We ran LDA on rock-salt InP (space group Fm-3m) and found that its unit cell volume is 162.0 Å³ and its number of atoms in the cell is 8.

When Bi2 Cl1 La1 O4 (space group P4/mmm, tetragonal) is calculated with PBE, the unit cell volume (8 atoms) is 147.2 Å³ and the volume per atom is 18.40 Å³.

We ran PBEsol on Ge1 Hf1 O8 Si2 (space group I-4m2, tetragonal) and found that its unit cell volume is 243.4 Å³ and its number of atoms in the cell is 24.

We ran PET-OMat-S (machine-learned potential) on Al2 Ga3 In3 Sb8 (space group P3m1, trigonal) and found that its unit cell volume is 520.2 Å³ and its number of formula units Z is 1.

We ran PET-OMat-S (machine-learned potential) on Ga1 In1 N2 (space group P-4m2, tetragonal) and found that its unit cell volume is 55.24 Å³ and its number of atoms in the cell is 4.

We ran MS1 on Be1 In2 N4 Si1 (space group I-42m, tetragonal) and found that its unit cell volume (Z = 2) is 187.7 Å³ and its volume per atom is 11.73 Å³.

We ran PBEsol on Pt1 Si1 Ti1 (space group Pnma, orthorhombic) and found that its unit cell volume is 174.5 Å³ and its number of formula units Z is 4.

We ran PET-MAD-S 1.6 (machine-learned potential) on Al3 Cu2 Pt1 Ru2 (space group Cmm2, orthorhombic) and found that its unit cell volume (Z = 2) is 217.0 Å³ and its volume per atom is 13.57 Å³.

When CrTe2 (chromium ditelluride) (space group Pa-3, cubic) is calculated with SevenNet-0 (machine-learned potential), the unit cell volume is 294.7 Å³, the number of atoms in the cell is 12 and the volume per atom is 24.56 Å³.

When HfTa2C3 (space group Immm) is calculated with PW91, the unit cell volume (Z = 2) is 139.7 Å³.

We ran PET-MAD-S 1.6+D3(BJ) (machine-learned potential) on monoclinic indium monoselenide (space group C2/m, monoclinic) and found that its unit cell volume (8 atoms) is 215.0 Å³.

We ran r2SCAN on N1 Sn1 Ti3 (space group Cmcm, orthorhombic) and found that its unit cell volume (Z = 4) is 299.0 Å³ and its volume per atom is 14.95 Å³.

We ran SOGGA11 on F6 Fe1 Sr1 (space group R-3, rhombohedral) (remark: doubtful) and found that its unit cell volume (hexagonal axes) is 431.0 Å³ and its number of atoms in the cell is 24.

We ran r2SCAN+SOC on Hf1 Sn1 V1 (space group I4/mmm, tetragonal) and found that its unit cell volume (Z = 4) is 229.6 Å³.

We ran r2SCAN+U on Cd1 In1 Mo1 O4 (space group Imma, orthorhombic) and found that its unit cell volume (28 atoms) is 381.9 Å³.

When KV4O8 (space group Cm) is calculated with PBE+U, the unit cell volume is 307.6 Å³ and the number of formula units Z is 2.

We ran MS-B86bl on As3 Ga4 N1 (space group P-43m, cubic) and found that its unit cell volume is 158.6 Å³ and its number of atoms in the cell is 8.

We ran N12-SX on KRbTeSe (space group P3m1) and found that its unit cell volume is 164.8 Å³, its number of formula units Z is 1 and its volume per atom is 41.21 Å³.

We ran r2SCAN on Ge1 Pd1 Sn1 (space group P4/nmm, tetragonal) and found that its unit cell volume (6 atoms) is 122.3 Å³ and its volume per atom is 20.39 Å³.

We ran HSE06 on Ge1 Hf1 O6 Zn2 (space group C2/m, monoclinic) and found that its unit cell volume is 496.4 Å³, its number of formula units Z is 4 and its volume per atom is 12.41 Å³.

When InGa3AlSb5 (space group R3m) is calculated with GAM, the unit cell volume (hexagonal axes, 30 atoms) is 982.9 Å³.

We ran PBEsol on Ga2AlNAs2 (space group Cm) and found that its unit cell volume is 217.7 Å³ and its number of atoms in the cell is 12.

When zincblende boron phosphide (space group F-43m, cubic) is calculated with PET-OMAD-S+D3(BJ) (machine-learned potential), the unit cell volume (8 atoms) is 90.23 Å³.

We ran r2SCAN+rVV10 on Ca3 Mg1 Te4 (space group R-3m, rhombohedral) and found that its unit cell volume (hexagonal axes) is 729.8 Å³ and its number of atoms in the cell is 24.

We ran r2SCAN on SiO2 (silicon dioxide) (space group C2/m, monoclinic) and found that its unit cell volume is 1897 Å³ and its number of formula units Z is 32.

When Bi1 Na2 O6 Sb1 (space group R3, rhombohedral) is calculated with MACE-MPA-0 (machine-learned potential), the unit cell volume (hexagonal axes, 30 atoms) is 385.9 Å³.

When Li2ZnSiO4 (lithium zinc silicate) (space group P-42m, tetragonal) is calculated with r2SCAN, the unit cell volume (Z = 1) is 80.48 Å³ and the volume per atom is 10.06 Å³.

We ran r2SCAN on RbTlLi2Cd2Te4 (space group C222) and found that its unit cell volume (20 atoms) is 631.8 Å³.

When Be2 Se1 Te1 (space group P-4m2, tetragonal) is calculated with PET-OMAD-S+D3(BJ) (machine-learned potential), the unit cell volume is 75.08 Å³ and the number of formula units Z is 1.

We ran r2SCAN on Ru3Zn2Si2 (space group I4/mmm) and found that its unit cell volume (14 atoms) is 180.0 Å³.

When La2 W1 (space group I4/mmm, tetragonal) is calculated with HSE06, the unit cell volume (Z = 2) is 181.9 Å³.

We ran PET-OMAD-S+D3(BJ) (machine-learned potential) on orthorhombic silicon disulfide (space group Ibam, orthorhombic) and found that its unit cell volume is 266.1 Å³ and its number of atoms in the cell is 12.